triclinic K6CuSi2O8 (space group P-1) (at T = 300 K) was studied in DFT (r2SCAN), where its frequency below which heat is carried (50%) equals 49 cm-1 and its frequency below which heat is carried (90%) equals 208 cm-1.

Within DFT (r2SCAN), monoclinic Ca2ScSbO6 (space group P21/c) (at T = 600 K) is found to have a frequency below which heat is carried (50%) of 82 cm-1 and a frequency below which heat is carried (90%) of 231 cm-1.

Within DFT (r2SCAN), Co3Ru (space group P-6m2) (at 300 K) is found to have a frequency below which heat is carried (50%) of 141 cm-1 and a frequency below which heat is carried (90%) of 196 cm-1.

Within DFT (r2SCAN), Hg-1223 (Ba2Ca2Cu3HgO8) (at T = 300 K) is found to have a frequency below which heat is carried (50%) of 114 cm-1 and a frequency below which heat is carried (90%) of 316 cm-1.

Within DFT (r2SCAN), BaH2SiP4O14 (space group P-1) (at 600 K) is found to have a frequency below which heat is carried (90%) of 564 cm-1.

Within DFT (r2SCAN), RbDyO2 (space group R-3m) (at 300 K) is found to have a frequency below which heat is carried (50%) of 84 cm-1 and a frequency below which heat is carried (90%) of 157 cm-1.

wurtz-kesterite Cu2ZnSiS4 (at T = 600 K) was studied in DFT (r2SCAN), where its frequency below which heat is carried (50%) equals 42 cm-1 and its frequency below which heat is carried (90%) equals 62 cm-1.

Within DFT (r2SCAN), hexagonal Cs2HfGe3O9 (space group P63/m) (at T = 300 K) is found to have a frequency below which heat is carried (50%) of 37 cm-1 and a frequency below which heat is carried (90%) of 212 cm-1.

Sr3CaMnO6 (space group R-3c) (at 300 K) was studied in r²SCAN+U, where its frequency below which heat is carried (50%) equals 74 cm-1 and its frequency below which heat is carried (90%) equals 241 cm-1.

trigonal LaBiSnO6 (space group P-31c) (at T = 600 K) was studied in DFT (r2SCAN), where its frequency below which heat is carried (50%) equals 53 cm-1 and its frequency below which heat is carried (90%) equals 198 cm-1.

rhombohedral Lu3AlO6 (space group R-3) (at T = 600 K) was studied in DFT (r2SCAN), where its frequency below which heat is carried (50%) equals 56 cm-1 and its frequency below which heat is carried (90%) equals 121 cm-1.

Within DFT (r2SCAN), tetragonal Cd4BeS5 (space group I-4) (at T = 300 K) is found to have a frequency below which heat is carried (50%) of 29 cm-1 and a frequency below which heat is carried (90%) of 57 cm-1.

Within DFT (r2SCAN), AgWSbO6 (space group P-31c) (at 300 K) is found to have a frequency below which heat is carried (50%) of 56 cm-1 and a frequency below which heat is carried (90%) of 245 cm-1.

Ca3NiMnO6 (space group R-3c) (at 600 K) was studied in r²SCAN+U, where its frequency below which heat is carried (50%) equals 84 cm-1 and its frequency below which heat is carried (90%) equals 300 cm-1.

Within DFT (r2SCAN), cubic NiGaCr4Se8 (space group F-43m) (at T = 300 K) is found to have a frequency below which heat is carried (50%) of 48 cm-1 and a frequency below which heat is carried (90%) of 110 cm-1.

Within r²SCAN+U, orthorhombic MnUO4 (space group Imma) (at T = 300 K) is found to have a frequency below which heat is carried (50%) of 70 cm-1 and a frequency below which heat is carried (90%) of 298 cm-1.